lanthanum magnesium nitride LaMg3N3 (P6_3/m) | DFT-HSE06 | mean atomic volume 15.7 A^3/atom
indium gallium aluminum phosphide InGaAl2P4 (I-42m) | DFT-PBEsol | mean atomic volume 21.5 A^3/atom